Simulation summary

NaHoSe2 in R-3m
functional: r²SCAN+rVV10
elastic constant C11: 103 GPa
elastic constant C12: 25.6 GPa
elastic constant C13: 24.1 GPa
elastic constant C33: 65.4 GPa
elastic constant C44: 27.7 GPa
elastic constant C14: 6.9 GPa